Simulation summary

## NaScSn2Cl8 in #10
r2SCAN+rVV10 results
electron density-of-states effective mass: 2.6 mₑ
CB effective density of states at 300 K: 1.1e+20 cm^-3
CB1–CB2 separation: 0.14 eV
m_h*: 1.3 mₑ
m*_DOS,h: 1.8 mₑ
effective density of states in the valence band at 300 K: 5.9e+19 cm^-3

## rhombohedral alumina (01-12) on top of δ-NbN (100)
r2SCAN+rVV10 results
remark: an idealized interface; this method failed its lab check
inverse interfacial capacitance density at fixed ionic positions: -0.1 m²/F
clamped-ion EOT penalty: 0.0 Å